DFT results

PET-OMat-S (machine-learned potential) run on monoclinic Ti3TaNb2C6 [P2/m] finished: volume of the unit cell (Z = 1) = 129.7 Å³